DFT results

1. SnSiO4 (P-421m): DFT-r2SCAN volume of the conventional unit cell 118.1 Å³, number of formula units Z 2, volume per atom 9.844 Å³
2. Co2NiW (P4/mmm): BEEF-vdW volume of the conventional unit cell 47.23 Å³, number of atoms in the cell 4